First-principles data

DFT (r2SCAN) gives CsSrF3 in Fd-3m a net magnetic moment of 0.00 μB per formula unit.
DFT (r2SCAN) predicts that monoclinic RuMgO4F in C2/m (remark: another spin order may be lower) has a total magnetic moment per formula unit of 1.00 μB.
DFT (r2SCAN) gives orthorhombic Ti3CSb in Imma a magnetic moment per formula unit of 0.00 μB.
DFT (r2SCAN) gives trigonal ScLi2O2F in P-3m1 a net magnetisation per formula unit of 0.00 μ_B.